Calculated properties

When interstitial F in amorphous SrTiO3 (mean over sites, Fermi level at the valence band's top, against F2 molecules) is calculated with HSE06 (remark: this method failed its lab check; a learned potential made the glass), the formation energy E^f[X^q] at q = 0 is -1.79 eV and the formation energy E^f[X^q] at q = -1 is -0.70 eV.